DFT results

formula & space group & system & theory & remark & result \\
\hline
Ba2NdPaO6 & Fm-3m & - & hybrid DFT (HSE06) & 4f levels left out & calculated lowest direct bandgap 5.36 eV; bandgap calculated with spin–orbit coupling (SOC) 4.82 eV; calculated minimum direct band gap with spin-orbit coupling 4.96 eV \\
AgMn4S8 & F-43m & - & DFT (r2SCAN) & - & average Bader volume per Ag atom 20.3 Å³; average Bader volume per Mn atom 9.5 Å³; average Bader volume per S atom 23.7 Å³ \\
LiSr$_2$Fe$_2$N$_3$ & #15 & 600 K & DFT (r2SCAN) & - & phonon thermal conductivity in the a direction inside one 100 nm grain 2.5 W/m-K; grain-interior phonon thermal conductivity parallel to b at 100 nm grain size 2.0 W/m-K; c-axis lattice thermal conductivity of a single 100 nm grain 2.2 W/m-K \\
Li$_2$LaAcSi$_2$ & #164 & - & DFT (r2SCAN) & - & nearest-neighbour bond length d(Li–Si) 2.65 Å; nearest-neighbour bond length d(Li–La) 3.20 Å; nearest-neighbour bond length d(Ac–Si) 3.40 Å \\
Hf2CrNi & P4/mmm & - & DFT (r2SCAN) & - & avg. Bader charge (Hf) 1.08 e; avg. Bader charge (Cr) -0.81 e; avg. Bader charge (Ni) -1.35 e \\
K$_2$Li$_2$TiS$_4$ & #132 & - & DFT (r2SCAN) & - & formation energy -1.57 eV/atom \\
ordered FeSe$_{0.5}$S$_{1.5}$ & #6 & - & DFT (r2SCAN) & - & B/G 1.18; longitudinal sound velocity 7.46 km/s; sound velocity v$_T$ (shear mode) 4.71 km/s; mean sound speed 5.18 km/s; Θ$_D$ 636 K; κ$_{min}$ 1.6 W/m-K \\
ordered CdTe$_{0.75}$S$_{0.25}$ & #160 & - & DFT (r2SCAN) & - & CBM effective mass 0.13 m0 \\
Ag2TlInI4 & P2/m & on the lattice of Na2TlInI4 & DFT (PBEsol) & - & lowest q = 0 optical phonon frequency ν$_{opt}$ (minus sign if imaginary) -27.96 cm-1; ε$_∞$ (isotropic average) 7.178; polarization-averaged long-wavelength refractive index 2.679 \\
Bi$_2$Ge$_2$Se$_5$ & #164 & - & r2SCAN+rVV10 & - & bulk elastic modulus 40 GPa \\
Sr$_4$SnAt$_4$ & #12 & - & r2SCAN+rVV10 & - & average Bader volume per Sr atom 22.3 Å³; average Bader volume per Sn atom 61.6 Å³; average Bader volume per At atom 60.7 Å³ \\
SrMg$_2$InZn & #107 & in the SrMg$_2$InSn lattice & DFT (LDA) & - & mean density of states in a window of roughly ±0.2 eV centred on E$_F$ 0.640 states/eV per atom \\